Computed values

| Formula | Symmetry | Functional | Cell volume V (Z = 4) [Å³] | Volume per atom [Å³] |
|---|---|---|---|---|
| tetragonal manganese(IV) oxide (MnO₂) | I4₁/amd, tetragonal | r2SCANh | 120.1 | 10.01 |